First-principles data

Q: What does MACE-MPA-0 (machine-learned potential) give for monoclinic Ca<sub>2</sub>LaYIn<sub>4</sub>Si<sub>4</sub> [#12]?
A: The atomic volume is 25 Å³/atom.

Q: What does DFT (r2SCAN) give for cubic CoSbS (cobalt antimony sulfide) [#198]?
A: The minimum Co–S interatomic distance is 2.34 Å and the minimum Sb–S interatomic distance is 2.51 Å.

Q: What does PBEsol+DMFT give for cubic Ti<sub>15</sub>Ru [#221]?
A: The largest screened d-shell local moment in the paramagnetic phase is 0.360 μ_B, the maximum instantaneous local moment of a d shell is 1.734 μ_B and the quasiparticle mass renormalisation is 1.249.

Q: What does DFT (r2SCAN) give for T′-lanthanum cuprate [#139] ([100], [001] shear strain component = +3.6%)?
A: The average DOS within approximately ±0.2 eV of the Fermi level is 0.107 states/eV per atom, the strain energy is 2.727 meV atom⁻¹ and the τ<sub>shear</sub> is 1.695 GPa.

Q: What does hybrid DFT (HSE06) give for InSnSb [P3m1] (on the lattice of AuSnSb)?
A: The lowest ω<sub>opt</sub>(Γ) (< 0 if imaginary) is 109.7 cm^-1.

Task: estimate the r2SCAN+U+rVV10 result for rhombohedral Co<sub>2</sub>B<sub>6</sub>O<sub>9</sub>F<sub>3</sub>(NO<sub>3</sub>) [#146].
Answer: theoretical volume deformation potential a<sub>V</sub> of the bandgap 0.51 eV, hydrostatic pressure coefficient of E<sub>g</sub> -12.9 meV per GPa, theoretical derivative of the smallest direct bandgap with respect to ln V -0.92 eV and increase in the magnetic moments when the cell volume grows by 1% 0.00 %

Task: estimate the DFT (r2SCAN) result for TiIrZn [Cmcm].
Answer: optical absorption per unit volume of a small spherical particle in water between 400 and 700 nm 11 μm²/μm³ and optical absorption per unit volume of a small spherical particle in water between 700 and 1350 nm 6.1 μm²/μm³

Task: estimate the DFT (r2SCAN) result for orthorhombic Li<sub>2</sub>HPO<sub>4</sub> (dilithium hydrogen phosphate) [#31].
Answer: theoretical smallest direct gap 6.00 eV